First-principles data

Calculations on K2ScUS4 (space group P2/m, No. 10) with r²SCAN yield a unit-cell volume of 201.0 Å³, a number of atoms in the cell of 8 and a volume per atom of 25.13 Å³.